Calculated properties

formula  space group  case  method  remark  result
cubic Co<sub>2</sub>NiAl  Fm-3m, No. 225  +1.6% uniaxial deformation along [111]  DFT-PBEsol  -  orbital part of the moment on the most strongly magnetic element 0.033 Bohr magnetons; strain energy 3.141 meV atom⁻¹; uniaxial stress (tension positive) 5.911 GPa
hexagonal CrIr<sub>3</sub>  P6<sub>3</sub>/mmc, No. 194  -  DFT-r2SCAN  doubtful  orbital part of the moment on the most strongly magnetic element 0.071 Bohr magnetons
cubic CoV  Pm-3m, No. 221  -1% uniaxial deformation along [110]  DFT-PBEsol  -  orbital part of the moment on the most strongly magnetic element 0.037 Bohr magnetons; strain energy 0.666 meV atom⁻¹; uniaxial stress (tension positive) -1.800 GPa